r2SCAN predicts that Zr2VMnGe2 [P-4m2] has a total magnetic moment of 0.00 μB/formula unit.
r2SCAN gives Rb2MnBr6 [Fm-3m] a total magnetic moment of 0.00 μB/formula unit.